Computed values

We ran r²SCAN on Lu2O2(O2) (#12) (T = 300 K) and found that its third- to second-order force ratio F3/F2 in percent at classical thermal displacements is 17, its 4ph percentage of the scattering rate of heat-carrying modes is 3 and its percentage contribution of tunneling to thermal conductivity is 1.

We ran r²SCAN on MgTi4(PO4)6 (R-3) (at 600 K) and found that its third- to second-order force ratio F3/F2 in percent at classical thermal displacements is 19, its 4ph percentage of the scattering rate of heat-carrying modes is 30 and its percentage contribution of tunneling to thermal conductivity is 53.

When B1 scandium monosulfide (T = 600 K) is calculated with r²SCAN, the third- to second-order force ratio F3/F2 in percent at classical thermal displacements is 26, the 4ph percentage of the scattering rate of heat-carrying modes is 52 and the percentage contribution of tunneling to thermal conductivity is 1.

We ran r²SCAN on Na4Al3Ge3O12Br (#218) (T = 300 K) and found that its third- to second-order force ratio F3/F2 in percent at classical thermal displacements is 16, its 4ph percentage of the scattering rate of heat-carrying modes is 13 and its percentage contribution of tunneling to thermal conductivity is 12.

We ran r²SCAN on Bi2Mg4O9 (#165) (T = 600 K) and found that its third- to second-order force ratio F3/F2 in percent at classical thermal displacements is 22, its 4ph percentage of the scattering rate of heat-carrying modes is 5 and its percentage contribution of tunneling to thermal conductivity is 15.

We ran r²SCAN on Sr7CaPt2O12 (#155) (T = 300 K) and found that its third- to second-order force ratio F3/F2 in percent at classical thermal displacements is 16, its 4ph percentage of the scattering rate of heat-carrying modes is 4 and its percentage contribution of tunneling to thermal conductivity is 9.

We ran r²SCAN+U on ScCrTeO6 (P-31c) (at 300 K) and found that its third- to second-order force ratio F3/F2 in percent at classical thermal displacements is 13, its 4ph percentage of the scattering rate of heat-carrying modes is 2 and its percentage contribution of tunneling to thermal conductivity is 2.

We ran r²SCAN on wolframite-type ScTaO4 (P2/c) (at 600 K) and found that its third- to second-order force ratio F3/F2 in percent at classical thermal displacements is 20, its 4ph percentage of the scattering rate of heat-carrying modes is 7 and its percentage contribution of tunneling to thermal conductivity is 14.

We ran r²SCAN on BiMgRuO6 (#163) (T = 600 K) and found that its third- to second-order force ratio F3/F2 in percent at classical thermal displacements is 20, its 4ph percentage of the scattering rate of heat-carrying modes is 11 and its percentage contribution of tunneling to thermal conductivity is 18.

We ran r²SCAN+U on Na2FeF5 (C2/c) (at 300 K) and found that its third- to second-order force ratio F3/F2 in percent at classical thermal displacements is 22, its 4ph percentage of the scattering rate of heat-carrying modes is 26 and its percentage contribution of tunneling to thermal conductivity is 40.

When ZnMnTi2O6 (#146) (T = 600 K) is calculated with r²SCAN+U, the third- to second-order force ratio F3/F2 in percent at classical thermal displacements is 21, the 4ph percentage of the scattering rate of heat-carrying modes is 17 and the percentage contribution of tunneling to thermal conductivity is 27.

We ran r²SCAN on leningradite PbCu3V2O8Cl2 (T = 300 K) and found that its third- to second-order force ratio F3/F2 in percent at classical thermal displacements is 16, its 4ph percentage of the scattering rate of heat-carrying modes is 17 and its percentage contribution of tunneling to thermal conductivity is 32.

When ordered In0.25Ga0.75N (#215) (T = 600 K) is calculated with r²SCAN, the third- to second-order force ratio F3/F2 in percent at classical thermal displacements is 20, the 4ph percentage of the scattering rate of heat-carrying modes is 12 and the percentage contribution of tunneling to thermal conductivity is 1.

When ordered InSe0.75S0.25 (#186) (T = 600 K) is calculated with r²SCAN+rVV10, the third- to second-order force ratio F3/F2 in percent at classical thermal displacements is 27, the 4ph percentage of the scattering rate of heat-carrying modes is 24 and the percentage contribution of tunneling to thermal conductivity is 2.

When ilmenite potassium metaantimonate (T = 300 K) is calculated with r²SCAN, the third- to second-order force ratio F3/F2 in percent at classical thermal displacements is 14, the 4ph percentage of the scattering rate of heat-carrying modes is 5 and the percentage contribution of tunneling to thermal conductivity is 3.

We ran r²SCAN on ordered In0.75Ga0.25N (#8) (T = 600 K) and found that its third- to second-order force ratio F3/F2 in percent at classical thermal displacements is 24, its 4ph percentage of the scattering rate of heat-carrying modes is 13 and its percentage contribution of tunneling to thermal conductivity is 1.

We ran r²SCAN on ZnBe3O4 (I-42m) (at 600 K) and found that its third- to second-order force ratio F3/F2 in percent at classical thermal displacements is 19, its 4ph percentage of the scattering rate of heat-carrying modes is 8 and its percentage contribution of tunneling to thermal conductivity is 4.

When V2O3F (#38) (T = 300 K) is calculated with r²SCAN+U, the third- to second-order force ratio F3/F2 in percent at classical thermal displacements is 17, the 4ph percentage of the scattering rate of heat-carrying modes is 6 and the percentage contribution of tunneling to thermal conductivity is 2.

We ran r²SCAN on Na3LiP2O7 (C2221) (at 300 K) and found that its third- to second-order force ratio F3/F2 in percent at classical thermal displacements is 15 and its 4ph percentage of the scattering rate of heat-carrying modes is 30.

When GaAl3N4 (P-43m) (at 600 K) is calculated with r²SCAN, the third- to second-order force ratio F3/F2 in percent at classical thermal displacements is 17, the 4ph percentage of the scattering rate of heat-carrying modes is 4 and the percentage contribution of tunneling to thermal conductivity is 1.

When K3HoSi2O7 (#193) (T = 300 K) is calculated with r²SCAN, the third- to second-order force ratio F3/F2 in percent at classical thermal displacements is 15, the 4ph percentage of the scattering rate of heat-carrying modes is 16 and the percentage contribution of tunneling to thermal conductivity is 41.

When BiTeSe (#12) (T = 300 K) is calculated with r²SCAN+rVV10, the third- to second-order force ratio F3/F2 in percent at classical thermal displacements is 20, the 4ph percentage of the scattering rate of heat-carrying modes is 10 and the percentage contribution of tunneling to thermal conductivity is 4.

We ran r²SCAN+rVV10 on GdSI (#59) (T = 300 K) and found that its third- to second-order force ratio F3/F2 in percent at classical thermal displacements is 19, its 4ph percentage of the scattering rate of heat-carrying modes is 28 and its percentage contribution of tunneling to thermal conductivity is 3.